Calculated properties

crystal; symmetry; case; theory; result
CsF2; I4/mmm; -; hybrid DFT (HSE06); lowest optical phonon frequency at Γ (imaginary shown as negative) 105.4 1/cm
Ag2ZnSnS4 (silver zinc tin sulfide); I-42m; +1.5% (001) biaxial strain; DFT (PBEsol); lowest optical phonon frequency at Γ (imaginary shown as negative) 46.37 1/cm
GeBi2Se4; R-3m; 1.5 GPa; r2SCAN+rVV10; lowest optical phonon frequency at Γ (imaginary shown as negative) 34.70 1/cm
CaPS3; R-3; -; rVV10; lowest optical phonon frequency at Γ (imaginary shown as negative) 47.86 1/cm
Ti2LaKO6; Amm2; relaxed from the Cm phase; DFT (PBEsol); "lowest optical phonon frequency at Γ (imaginary shown as negative) 34.63 1/cm; mean high-frequency relative permittivity 6.461; polarization-averaged long-wavelength refractive index 2.542"
SnPd5; Pmmn; -; DFT (PBEsol); lowest optical phonon frequency at Γ (imaginary shown as negative) 51.21 1/cm
AlCdNO; Pmc21; -; MACE-MPA-0 (machine-learned potential); lowest optical phonon frequency at Γ (imaginary shown as negative) 59.94 1/cm
RhAcH6; R-3m; -; sX-LDA; lowest optical phonon frequency at Γ (imaginary shown as negative) 87.77 1/cm
MnP-type NiSi; Pnma; +2% uniaxial strain along [100], other dimensions held; hybrid DFT (HSE06); lowest optical phonon frequency at Γ (imaginary shown as negative) 155.9 1/cm
Bi5Al3Ga2; I-4m2; -; PET-OMat-S+D3(BJ) (machine-learned potential); lowest optical phonon frequency at Γ (imaginary shown as negative) 28.40 1/cm
Hf2S (dihafnium sulfide); P63/mmc; -2.4% (10-10) biaxial strain; DFT (PBEsol); lowest optical phonon frequency at Γ (imaginary shown as negative) 77.00 1/cm
YAgS2; P212121; -; PET-OMat-S (machine-learned potential); lowest optical phonon frequency at Γ (imaginary shown as negative) 31.38 1/cm